Mg3Sc3Pt2 (P-62m) was studied in DFT-LDA, where its cell volume equals 154.8 Å³, its number of formula units Z equals 1 and its volume per atom equals 19.35 Å³.